{"formula": "MnFeSi₂", "sg": "P2₁", "xc": "r²SCAN", "distance between the nearest iron and silicon atoms [Å]": 2.26, "distance between the nearest manganese and silicon atoms [Å]": 2.30}
{"formula": "La₂ScAlO₆", "sg": "C2/m", "xc": "HSE06", "effective mass of electrons [m_e]": 0.71}
{"formula": "Cs₄CrS₄", "sg": "I4̄2m", "xc": "MACE-MPA-0+D3(BJ) (machine-learned potential)", "elastic constant C44 [GPa]": 3.48, "VRH Poisson's ratio": 0.314, "polycrystalline longitudinal sound velocity [km s⁻¹]": 2.609, "transverse wave speed cT in a polycrystalline solid [km s⁻¹]": 1.359, "Debye characteristic temperature from elastic data [K]": 136.7}
{"formula": "TmNiGa₄", "sg": "Cmcm", "xc": "r²SCAN", "atomic volume [Å³ per atom]": 16}
{"formula": "Cu2CdSnSe2S2", "sg": "C2", "case": "electrons", "xc": "r2SCAN with spin–orbit coupling", "remark": "The undoped crystal's own electrons and holes change the coefficient by 10 μV/K or more up to 10¹⁸ per cm³ at 600 K and up to 10¹⁹ at 900 K, and the second set's often at heavier doping and lower temperature too. Those values hang on the gap, and on giving electrons and holes the same relaxation time. r2SCAN usually makes a gap too narrow. HSE06 gives these bands a gap of 0.83 eV", "600 K Seebeck coefficient when doped to 1e+18 carriers per cubic centimeter [uV/K]": -93, "600 K Seebeck coefficient when doped to 1e+19 carriers per cubic centimeter [uV/K]": -104, "600 K Seebeck coefficient when doped to 1e+20 carriers per cubic centimeter [uV/K]": -57}
{"formula": "pyrochlore Eu₂Ru₂O₇", "xc": "r²SCAN", "incompressibility [GPa]": 181}
{"formula": "NaZr₂Cl₆", "sg": "P3̄1m", "case": "in the NaTi₂Cl₆ lattice", "xc": "LDA", "electronic DOS in a window of about ±0.2 eV centered on the Fermi energy [states/eV per atom]": 0.998}
{"formula": "Ba₂MgZn₄Ga₃", "sg": "P4̄m2", "xc": "r²SCAN", "average atomic basin volume of barium from Bader analysis [Å^3]": 26.8, "average atomic basin volume of magnesium from Bader analysis [Å^3]": 9.0, "average atomic basin volume of zinc from Bader analysis [Å^3]": 22.8, "average atomic basin volume of gallium from Bader analysis [Å^3]": 24.3}
{"formula": "SrPdO₃", "sg": "C2/m", "case": "in the BaPdO₃ lattice", "xc": "r2SCAN+D3(BJ)-ATM", "lowest zone-center optical phonon frequency (negative if imaginary) [cm⁻¹]": -89.54, "mean high-frequency relative permittivity": 5.172, "direction-averaged n(0)": 2.274}
{"formula": "Ta₃Nb₂N₅", "sg": "P6̄m2", "xc": "PBEsol+DMFT", "maximum dynamically screened moment of a d shell in the paramagnetic state [Bohr magnetons]": 0.079, "largest unscreened (instantaneous) d-shell local moment [Bohr magnetons]": 1.570}
{"formula": "ScCu₂Ga contact to Ga₂AsSb (001)", "xc": "r2SCAN with HSE06 band edges", "remark": "this method failed its lab check", "electron Schottky barrier [eV]": -0.07, "hole Schottky barrier [eV]": 0.49}
{"formula": "NaPbRhH6", "sg": "F-43m", "xc": "WC", "elastic constant C44 [GPa]": 15.73, "VRH Poisson's ratio": 0.317, "polycrystalline longitudinal sound velocity [km s⁻¹]": 3.408, "transverse wave speed cT in a polycrystalline solid [km s⁻¹]": 1.764, "Debye characteristic temperature from elastic data [K]": 263.9}
{"formula": "In0.0625Ga0.9375As/In0.0625Al0.9375As on GaAs(110)", "xc": "HSE06 with spin–orbit coupling", "conduction band lineup (In₀.₀₆₂₅Al₀.₉₃₇₅As measured from In₀.₀₆₂₅Ga₀.₉₃₇₅As) [eV]": 0.172, "valence band lineup (In₀.₀₆₂₅Ga₀.₉₃₇₅As measured from In₀.₀₆₂₅Al₀.₉₃₇₅As) [eV]": 0.522, "theoretical Eg(In₀.₀₆₂₅Ga₀.₉₃₇₅As) [eV]": 1.203, "theoretical Eg(In₀.₀₆₂₅Al₀.₉₃₇₅As) [eV]": 1.897}
{"formula": "B11 TiAu", "sg": "P4/nmm", "xc": "PBEsol", "electronic DOS in a window of about ±0.2 eV centered on the Fermi energy [states/eV per atom]": 0.519, "⟨vF⟩ [10⁵ m/s]": 4.037, "orientationally averaged unscreened plasma frequency [eV]": 4.021, "Drude ħω_p (ab-plane component) [eV]": 4.432, "intraband plasma frequency ωp (E ∥ c) [eV]": 3.038, "mean ρ0 × λ over crystal directions [10⁻¹⁶ Ω m²]": 13.79}
{"formula": "BaAg₂SnSe₄", "sg": "I222", "case": "at 300 kelvin", "xc": "r2SCAN+rVV10", "median mean free path of heat-carrying phonons [nm]": 14, "median heat-carrier speed [km s⁻¹]": 1.4, "τ_median of heat-conducting phonons [ps]": 8.6}
{"formula": "Fr2PtH2", "sg": "I4/mmm", "xc": "vdW-DF2", "atomic volume [Å³ per atom]": 30}
{"formula": "Na₂AgPdBr₆", "sg": "P1", "xc": "HSE06", "theoretical band gap [eV]": 0.0}
{"formula": "Ga₄As₃P", "sg": "P4̄3m", "lab value": "GaAs0.75P0.25 (alloy, F-43m): refractive index 3.35 (polycrystal, at 1030 nm, 300 K, Se- or Te-doped, n~1e18 cm-3)", "xc": "r²SCAN", "largest electro-optic tensor element rij [pm/V]": 2.30, "(n³r)_max [pm/V]": 82.9, "maximum electro-optic figure of merit n³r/ε (ε along the field) [pm/V]": 6.42, "RI": 3.305}
{"formula": "Ca₂TiO₄", "sg": "P2₁/c", "xc": "r2SCAN with spin–orbit coupling", "spin splitting ΔEVB [meV]": 0.00, "α (VB spin splitting) [eV Å]": 0.00, "spin-orbit-induced spin splitting in the conduction band [meV]": 0.00, "conduction-band spin-splitting constant α [eV Å]": 0.00}
{"formula": "NbIr2", "sg": "P6/mmm", "xc": "BLYP", "remark": "doubtful", "elastic constant C33 [GPa]": 390.6}
{"formula": "Ba₃Se₂S", "sg": "P3̄m1", "xc": "r2SCAN+rVV10", "incompressibility [GPa]": 42}
{"formula": "Ag2InBSe4", "sg": "I-4", "case": "Se vacancy", "xc": "HSE06", "remark": "further charges may be stable", "trap level Et − Ev (0/2+) [eV]": 0.48, "trap depth Ec − Et (0/2+) [eV]": 1.03}
{"formula": "GaPoCl", "sg": "Pnnm", "xc": "r2SCAN shifted to the HSE06 gap with spin–orbit coupling", "theoretical absorption onset relative to the band gap [eV]": 0.02, "direct absorption onset at α = 10 μm⁻¹ [eV]": 2.24, "direct optical absorption coefficient α at λ = 589 nm [per μm]": 7.5, "photovoltaic efficiency limit of a 0.5 μm film from direct optical transitions [%]": 29.2}
{"formula": "ScGa₂AlO₆", "sg": "C2/m", "xc": "HSE06", "theoretical band gap [eV]": 3.6}